## TlY(CO3)2 (C2/c)
DFT-r2SCAN results
C–O nearest-neighbor distance: 1.26 Å
Y–O nearest-neighbor distance: 2.28 Å
Tl–O nearest-neighbor distance: 2.84 Å

## HfTaFe2 (Fm-3m)
DFT-r2SCAN results
optical dielectric constant (real part, 633 nm): 8.2
imaginary part of the dielectric function at 633 nm: 25

## GaNbO4 (Cmcm)
r2SCAN+D3(BJ) results
ε_s: 9.9

## BaPb2Cl6 (P-31m)
r2SCAN+rVV10 results
in-plane electron effective mass m*_ab: 0.61 m_e
effective mass of electrons along the crystallographic c axis: 1.5 m_e

## Be(0001) (P63/mmc) contact to SiC2N4(111) (Pn-3m)
r2SCAN+rVV10 with HSE06 band edges results
remark: this method failed a lab check: a barrier's change between two metals on one substrate
barrier height Φ_Bn: 2.44 eV
barrier height Φ_Bp: 3.12 eV

## InCu3Zr4 (P4/mmm)
BEEF-vdW results
cell volume per atom: 18.8 Å³ per atom

## CuLuAs2 (P4/nmm)
DFT-r2SCAN results
reflectance trough wavelength: 470 nm
reflectance at the local minimum of the reflection spectrum: 36 %

## ThTe3 (P21/m)
r2SCAN+rVV10 results
elastic shear modulus: 14.7 GPa
elastic modulus: 37.4 GPa
Poisson ratio: 0.27
calculated density: 7.15 g/cm3
modulus of hydrostatic compression: 25.5 GPa
universal elastic anisotropy index: 1.0
experiment: density = 7.4 g/cm³ (monoclinic, pycnometric)